Calculated properties

crystal; space group; system; theory; remark; result
SrMg2Cu2; C2/m, monoclinic; -; DFT-r2SCAN; -; "hyperbolic spectral bandwidth Δ(ħω) 0.00 eV; avg. Im ε_inter for λ from 800 to 2500 nm 38"
Ca4N2S; Cmcm, orthorhombic; -; DFT-r2SCAN; -; static εr 19.5
AuCu3-type YbPd3; -; -; DFT-r2SCAN; -; magnetic moment 0.00 μ_B/atom
C6H5ClIN; P2_12_12_1, orthorhombic; -; r2SCAN+rVV10 shifted to the HSE06 gap; -; "na(589 nm) 1.74; index of refraction for b-polarized light (589 nm) 1.94; RI at 589 nm (along c) 2.10"
Si5C3Ge2; Imm2, orthorhombic; -; DFT-HSE06; -; calculated energy gap 0.00 eV
BaAc2Pu3Te6; C2/m, monoclinic; -; r2SCAN+rVV10; -; "cohesive energy per atom 4.66 eV/atom; mass density 8.23 g/cc; formation energy with SOC -1.602 eV/atom"
Y2Ir3PdGe4; P-4m2, tetragonal; -; DFT-r2SCAN; -; "interband imaginary permittivity ε″ at 3 eV 9.1; interband imaginary permittivity ε″ at 5 eV 7.4"
Hg3AsS4Cl; P63mc; on the r2SCAN structure; TASK; -; calculated smallest direct gap 2.64 eV
Mg6ZrO8; Fm-3m, cubic; fluorine-for-oxygen substitution, 24e (0.24, 0, 0); r2SCAN with HSE06 band edges; "further charges may be stable; The perfect crystal gains by a distortion that a defect or a carrier set off in another calculation, so it is probably unstable at 0 K, and these numbers are for the undistorted form"; "0–0 transition energy for hole capture starting from charge state 0 4.79 eV; Franck–Condon relaxation energy on hole trapping by the 0 charge state 1.41 eV; average vibrational quantum for hole capture by a center of charge 0 67 meV; Huang–Rhys factor (lower bound) for hole capture in the 0 charge state 20.9; classical barrier height Eb for nonradiative h⁺ capture at q = 0 2.03 eV; peak photon energy emitted if hole capture by the 0 charge state is radiative 3.38 eV"
TiO(SO4); C2/c, monoclinic; (021)-oriented surface, outermost layer O (out of TiO), subsurface half a plane of O, S (out of O2S), 2 O, O, Ti, O, half a plane of O and S, from the bulk band edges; DFT-r2SCAN; -; E_vac − E_CBM 7.11 eV
YAlO3; -; (010)-oriented film, ca. 11 Å thick, in the ordered crystal's own setting, outermost O sites occupied by Se; DFT-PBEsol; -; valence band maximum below the vacuum level 5.33 eV
high-pressure clinoenstatite (MgSiO3); C2/c; Mg 2p3/2 core level; DFT-HSE06; -; EB measured from E_VBM 47.17 eV